Simulation summary

We ran DFT-r2SCAN on MoCo3B2 (P6/mmm) and found that its volume of the conventional unit cell (Z = 1) is 56.70 Å³.
When Hf3CN2 (Fmmm) is calculated with DFT-PBE, the unit cell volume (24 atoms) is 288.3 Å³.
We ran DFT-PBEsol on Sc3As2S (P6_3/mmc) and found that its cell volume V is 230.4 Å³, its number of formula units Z is 2 and its volume per atom is 19.20 Å³.
When B1 CaSe is calculated with DFT-PBEsol, the cell volume V (Z = 4) is 202.9 Å³.
When Sc5PdGa4 (P4/mmm) is calculated with PET-OMAD-S (machine-learned potential), the unit-cell volume (Z = 1) is 180.1 Å³.
When SbF3 (Cmcm) is calculated with DFT-PBEsol (remark: doubtful: two programs disagree under PBEsol), the cell volume is 228.5 Å³, the number of formula units Z is 4 and the volume per atom is 14.28 Å³.
We ran DFT-r2SCAN on La2AuAl (P2_1/m) and found that its unit-cell volume is 228.6 Å³ and its number of atoms in the cell is 8.
We ran r2SCAN+rVV10 on AgGe5Te6 (C2/m) and found that its cell volume (24 atoms) is 615.4 Å³ and its volume per atom is 25.64 Å³.
When Ba2SiO4 (P2_1/m) is calculated with r2SCAN+D3(BJ)-ATM, the conventional cell volume (Z = 2) is 241.7 Å³.
When Ag2MnSnS4 (I-42m) is calculated with DFT-PBEsol, the cell volume V (Z = 2) is 303.2 Å³.
We ran DFT-r2SCAN on K2Cu3(SeO3)4 (P-1) and found that its unit cell volume (Z = 1) is 337.3 Å³ and its volume per atom is 16.06 Å³.
When Mn2Co3Au3 (Pmmm) is calculated with DFT-HSE06 (remark: doubtful: it relaxed to a cell whose proportions differ from the given one's by over 8%), the volume of the conventional unit cell is 121.5 Å³, the number of atoms in the cell is 8 and the volume per atom is 15.19 Å³.
When Rb9Cr2P4H5 (C2/m) is calculated with r2SCAN+rVV10, the volume of the unit cell is 1108 Å³ and the number of atoms in the cell is 40.
When Ba2Ta5Nb3O12 (Fmmm) is calculated with SevenNet-l3i5 (machine-learned potential), the conventional cell volume is 1189 Å³ and the number of formula units Z is 4.
When BaMgSeSO8 (R3) is calculated with DFT-PBEsol, the unit cell volume (hexagonal axes) is 471.5 Å³ and the number of atoms in the cell is 36.
We ran PET-OMat-S (machine-learned potential) on Ga2PAs (F-43m) and found that its cell volume is 1427 Å³ and its number of formula units Z is 16.
We ran SevenNet-l3i5 (machine-learned potential) on RbHoS2 (R-3m) (remark: not the ground state) and found that its unit cell volume (hexagonal axes, 12 atoms) is 329.0 Å³.
When Cu3Te4 (P-3m1) is calculated with r2SCAN+rVV10, the unit cell volume is 172.1 Å³ and the number of atoms in the cell is 7.
When C12H12Br2Cl2CuN2 (P-1) is calculated with r2SCAN+D3(BJ), the cell volume V is 369.1 Å³, the number of formula units Z is 1 and the volume per atom is 11.91 Å³.
When SrPbZr2S6 (Pmm2) is calculated with DFT-r2SCAN, the conventional cell volume is 260.1 Å³ and the number of atoms in the cell is 10.
We ran DFT-HSE06 on TiNb3Al4 (Pm) and found that its cell volume V (8 atoms) is 131.5 Å³.
When YNbO4 (P2/c) is calculated with SOGGA11, the unit cell volume (12 atoms) is 153.1 Å³ and the volume per atom is 12.76 Å³.
We ran PET-OMat-S (machine-learned potential) on Co5RuNi6Cu3 (P31m) and found that its unit-cell volume (Z = 1) is 167.4 Å³ and its volume per atom is 11.16 Å³.
When LuBiO4 (P2/c) is calculated with DFT-HSE06 (remark: doubtful), the conventional cell volume (Z = 2) is 151.2 Å³ and the volume per atom is 12.60 Å³.